With DFT (r2SCAN), we obtain for U2PtC2 in I4/mmm a magnetic moment of 3.24 μB/formula unit.

With DFT (r2SCAN), we obtain for Sr3AgO4 in P4/mmm a magnetic moment of 0.00 μB/formula unit.

Calculations on TlCu(SO4)2 in P-3 with DFT (r2SCAN) (remark: the magnetic order is undecided) yield a net magnetic moment of 2.00 μB/formula unit.

With r²SCANh, we obtain for Sr3Hg3Sb4 in I-43d a total spin moment of 0.00 μB per formula unit.

Calculations on Sc2PS in R-3m with DFT (PBEsol) yield a total spin moment of 0.00 μB/formula unit.

Calculations on Ag2CrO4 in Fddd with r²SCAN+rVV10 yield a magnetic moment of 0.00 μB per formula unit.

Calculations on Ba2FeInO5 in Imma with r²SCAN+U yield a magnetic moment per formula unit of 0.00 μB.

With SOGGA11, we obtain for Hf2MnO3 in P-62c (remark: another spin order may be lower) a net magnetic moment of 3.21 μB per formula unit.